Calculated properties

Calculations on orthorhombic SnGeS$_{4}$ [Cmmm, No. 65] with MACE-MPA-0 (machine-learned potential) yield a volume of the unit cell of 266.7 Å³ and a number of formula units Z of 2. Calculations on tetragonal Sr$_{3}$Ni$_{2}$(CN$_{2}$)N$_{2}$ [P$\bar{4}$m2, No. 115] with DFT (r2SCAN) yield a cell volume V of 159.8 Å³ and a number of formula units Z of 1.